DFT results

At the r²SCAN+rVV10 level, PuSnCl5 in No. 11 shows a mean Bader charge (Pu) of 2.03 e, a mean Bader charge (Sn) of 1.35 e and a mean Bader charge (Cl) of -0.68 e. At the r²SCAN+rVV10 with HSE06 band edges level, Mo(110) on LiGaO2(010) (remark: the interface didn't stay intact) shows an electron barrier of 1.03 eV. At the HSE06 with spin–orbit coupling level, Cu2SiSe3 in Cc shows a undoped Seebeck coefficient (900 K) of -386 μV/K. According to PET-OMat-S (machine-learned potential), V3CP in No. 63 (under biaxial strain of -1% in the (001) plane) has an energy relative to the unstrained cell of 2.798 meV/atom and a mean in-plane stress, positive in tension of -4.003 GPa. According to r²SCAN, Co2FeAl in P4/mmm has a mean interband ε2 from 800 to 2500 nm of 20. At the r²SCAN+rVV10 shifted to the HSE06 gap level, SrGa4Te7 in Pmn21 shows a refractive index at 589 nm (along a) of 3.50, a refractive index at 589 nm (along b) of 3.37 and a refractive index at 589 nm (along c) of 3.29. At the GGA-PBEsol level, AgTeO in No. 1 (under biaxial strain of -2% in the (001) plane) shows a lowest optical phonon at the zone centre (negative if imaginary) of 30.99 cm⁻¹. At the HSE level, RuCo2CuNiAl5 in No. 38 shows a volume of 12.1 Å³ per atom. According to PET-MAD-S 1.6+D3(BJ) (machine-learned potential), a nanosheet of α-ZrI2 (1-layer slab) has a cleavage energy of 0.28 J/m². According to r²SCAN, NiAuSb in No. 216 has an elastic constant (C11) of 152 GPa, an elastic constant (C12) of 107 GPa and an elastic constant (C44) of 18.5 GPa. According to r²SCAN+rVV10 with HSE06 band edges, Ag(001) on β-silicon nitride-type Si3N4(10−10) has an electron barrier of 3.90 eV. At the r²SCAN+rVV10 level, Na2YNpSe4 in No. 10 shows a magnetic moment of 0.00 μB per atom.